First-principles data

Within r2SCAN+rVV10, HgGeSe (P21/m) is found to have an atomic volume of 24.3 Å3/atom.
Pb<sub>4</sub>AlSb<sub>3</sub>O<sub>13</sub> (R3m, No. 160) was studied in DFT-r2SCAN, where its calculated direct band gap with SOC equals 2.11 eV.
Within r2SCAN with HSE06 band edges, arsenic replacing silicon in Zn<sub>2</sub>SnSiP<sub>4</sub> (I-4, No. 82) is found to have an unpaired-spin count for q = +1 of 0.00, an unpaired-spin count for q = 0 of 1 and an unpaired-spin count for q = -1 of 0.00.
Within r2SCAN+U, BiNiCrO<sub>5</sub> (P-1, No. 2) is found to have a magnetic moment on the nickel atom of 1.68 μ_B and a magnetic moment on the chromium atom of -0.75 μ_B.
Within r2SCAN+rVV10, Rb2CrTiS4 (Fddd) is found to have an electron band mass of 1.50 m_0.
The complex formed by an arsenic monovacancy and gallium on the arsenic site in zinc-blende gallium arsenide was studied in DFT-r2SCAN (remark: Ga_As–v_As can rearrange into a lower defect), where its lowest energy found at a separation of 5.67 Å relative to the nearest-neighbor pair (charge state +1) equals 0.62 eV.
Ag2HgSiTe4 (I-42m) was studied in DFT-r2SCAN (remark: without LO-TO splitting), where its highest Γ-point phonon frequency equals 343 cm^-1.
Within DFT-r2SCAN, Mg<sub>2</sub>PdSi (P6<sub>3</sub>/mmc, No. 194) is found to have an electronic DOS at the Fermi energy of 0.29 per eV per atom.
CBr<sub>2</sub>Se<sub>4</sub> (Pna2<sub>1</sub>, No. 33) (pressure: 1.5 GPa) was studied in r2SCAN+D3(BJ), where its minimum optical phonon frequency ω<sub>min</sub> at the Γ point (imaginary modes negative) equals 21.13 cm^-1.
La<sub>8</sub>RuAg<sub>2</sub>N (P-1, No. 2) was studied in DFT-r2SCAN, where its electronic DOS at the Fermi energy equals 0.94 per eV per atom.
CdTlF<sub>6</sub> (P-1, No. 2) was studied in r2SCAN+D3(BJ), where its atomic volume equals 15.4 Å3/atom.
K<sub>2</sub>U<sub>3</sub>O<sub>8</sub>(IO<sub>3</sub>)<sub>4</sub> (P-1, No. 2) was studied in r2SCAN shifted to the HSE06 gap+SOC, where its long-wavelength index of refraction equals 1.90, its ε<sub>inf</sub> equals 3.62, its index of refraction at 589 nm equals 1.95, its double refraction at long wavelengths equals 0.139, its Δn at 589 nm equals 0.152 and its ν<sub>d</sub> equals 26.